DFT results

| formula | space group | case | method | Seebeck coefficient (1e+18 cm⁻³ doping, 600 K) [μV/K] | Seebeck coefficient (1e+19 cm⁻³ doping, 600 K) [μV/K] | Seebeck coefficient (1e+20 cm⁻³ doping, 600 K) [μV/K] | Seebeck coefficient (1e+21 cm⁻³ doping, 600 K) [μV/K] |
|---|---|---|---|---|---|---|---|
| monoclinic CaTi2O5 | No. 5 | n-type carriers | HSE06 + spin-orbit coupling | -615 | -417 | -226 | -78 |
| monoclinic Cu2Al2Te3Se | No. 5 | free holes | HSE06 + spin-orbit coupling | 570 | 375 | 199 | 83 |
| rhombohedral Li2BaMg2Si2 | No. 166 | free holes | HSE06 + spin-orbit coupling | -34 | -18 | 96 | 50 |
| orthorhombic MgSn2O3 | No. 62 | free holes | HSE06 + spin-orbit coupling | 572 | 374 | 182 | 43 |